LDA predicts that Sc2ZrFe (space group Cmcm) has a magnetic moment per formula unit of 0.00 μB.

PBE gives n = 3 Ruddlesden–Popper Sr4Ti3O10 a total magnetic moment per formula unit of 0.00 μB.

r2SCAN+rVV10 predicts that Sr2CuO2I (space group R-3m) has a net moment per formula unit of 0.00 μB.

r²SCAN predicts that TmZrGe4 (space group Amm2) (remark: 4f moments left out) has a total spin moment per formula unit of 0.00 μB.